We ran r2SCAN+rVV10 on Fm-3m Au(100) on Pnma GeS(100), fit 2 and found that its shortest nearest-neighbour distance across the interface is 2.51 Å and its interface dipole is 0.847 eV.
When Pd3In (space group Pm-3m) is calculated with DFT-r2SCAN (remark: metallic, and in good metals electrons carry most of the heat), the κe (Wiedemann–Franz, 300 K) is 74 W/(m K), the ratio of bulk modulus to shear modulus is 4.18, the longitudinal wave speed cL is 4.34 km/s, the transverse sound velocity is 1.85 km/s, the average sound velocity is 2.09 km/s, the Debye temperature (ΘD) is 247 K and the κ_min is 0.70 W/(m K).
We ran DFT-r2SCAN on LiBiOSe (space group P4/nmm) (-2.25% biaxial strain in the (001) plane, other dimensions held) and found that its theoretical Eg is 1.84 eV.
When Rb2LiAuH4 (space group Fddd) is calculated with DFT-r2SCAN, the heat of formation is -0.29 eV/atom.
When the SiH/PtTeSe vdW heterojunction is calculated with HSE06 with r2SCAN's spin-orbit shift, the theoretical bandgap of the bottom layer is 1.13 eV and the theoretical bandgap of the top layer is 2.91 eV.
We ran DFT-r2SCAN on CdZnGe2As4 (space group I-4) and found that its electron Fröhlich parameter αe is 0.030, its electron polaron binding energy is 0.88 meV, its conduction-band polaron mass is 0.029 m_e, its hole Fröhlich coupling constant is 0.088, its polaron binding energy Ep (holes) is 2.5 meV and its mean LO phonon frequency ωLO is 29 meV.
When Ca2SnN (space group Cmcm) is calculated with DFT-r2SCAN, the calcium 3d density of states at the Fermi energy per eV per calcium atom is 0.051, the tin 5s density of states at the Fermi energy per eV per tin atom is 0.045, the tin 5p density of states at the Fermi energy per eV per tin atom is 0.37 and the nitrogen 2p density of states at the Fermi energy per eV per nitrogen atom is 0.089.
We ran DFT-r2SCAN on Sc6SiS5 (space group C2/m) and found that its temperature coefficient of resistance (TCR) at room temperature is 0.38 % per K, its electrical resistivity at 77 K is 2.6 μΩ·cm, its resistivity of a 8 nm nanowire along the most favorable of the three axes at room temperature is 42 μΩ·cm, its 300 K current-weighted mean free path of conduction electrons is 6.1 nm, its Drude relaxation time at room temperature is 9.5 fs and its κe (Wiedemann–Franz, 300 K) is 31 W/(m K).
We ran BLYP on TiTa3Nb2N6 (space group R32) and found that its heat of formation is -1.33 eV/atom.
We ran r2SCAN + spin-orbit coupling on Ta2Co2In (space group P4/mbm) and found that its Ta orbital moment for magnetization along the c axis is -0.003 μ_B, its Co orbital moment for magnetization along the c axis is 0.058 μ_B, its orbital moment μL of Ta for spins parallel to the a axis is 0.001 μ_B and its orbital moment μL of Co for spins parallel to the a axis is 0.064 μ_B.
We ran r2SCAN+U on EuCr(PO4)2 (space group C2/c) and found that its nearest-neighbour P–O distance is 1.51 Å, its nearest-neighbour Cr–O distance is 1.89 Å and its nearest-neighbour Eu–O distance is 2.45 Å.
We ran HSEsol on the (001) surface of YbNiGa (space group Pnma) (3.7 Å film) and found that its density of states within about 0.2 eV of the Fermi energy is 0.554 states/eV per atom.